* NaBS2O8 (space group I-4): G0W0 with spin-orbit coupling calculated band gap 10.19 eV
* Sc2InAlN4 (space group Cm): r2SCAN+D3(BJ) (remark: doubtful: it includes the strain energy of another functional's geometry) formation energy -1.40 eV/atom
* rock-salt RbF (space group Fm-3m): PBE longitudinal speed of sound in a polycrystal 3.423 km/s, transverse speed of sound in a polycrystal 1.905 km/s, elastic Debye temperature 220.2 K; vs measured: longitudinal speed of sound = 3.42 km/s (rock salt, polycrystal), transverse speed of sound = 1.82 km/s (rock salt, polycrystal), Debye temperature = 221 K (rocksalt, calorimetric, low-temperature limit)
* LaCrSbO6 (space group C2): r2SCAN+U volume 13.3 Å³/atom
* manganese palladium oxide MnPd2O6 (space group Pm): r2SCAN+U largest atomic moment 2.64 μB, magnetisation 0.00 T, lead of parallel spins over the best other order -11 meV per magnetic atom
* sodium cobalt aluminum oxide Na2CoAlO4 (space group P2/m): HSE06 calculated least direct gap 4.28 eV
* palladium telluride PdTe2 (space group P-3m1): r2SCAN+rVV10 exfoliation energy 39.0 meV/Å², exfoliation energy without the dispersion term 18.5 meV/Å²
* Zr2NiSiP (space group P63/mmc): r²SCAN formation energy -1.17 eV/atom